Computed values

r2SCAN meta-GGA run on tetragonal ZrNbSi (P4/nmm) finished: absorption cross section per unit volume of a small sphere in water from 400 to 700 nm = 12 μm²/μm³, absorption cross section per unit volume of a small sphere in water from 700 to 1350 nm = 5.0 μm²/μm³
r2SCAN meta-GGA run on monoclinic Y4CTe2Se (P2/m) finished: absorption cross section per unit volume of a small sphere in water from 400 to 700 nm = 13 μm²/μm³, absorption cross section per unit volume of a small sphere in water from 700 to 1350 nm = 9.3 μm²/μm³
r2SCAN meta-GGA run on monoclinic Y2Zn3Al (Cm) finished: absorption cross section per unit volume of a small sphere in water from 400 to 700 nm = 19 μm²/μm³, absorption cross section per unit volume of a small sphere in water from 700 to 1350 nm = 5.9 μm²/μm³
r²SCAN+rVV10 run on monoclinic NaAuSnTe2 (P2/c) finished: absorption cross section per unit volume of a small sphere in water from 400 to 700 nm = 9.7 μm²/μm³, absorption cross section per unit volume of a small sphere in water from 700 to 1350 nm = 3.8 μm²/μm³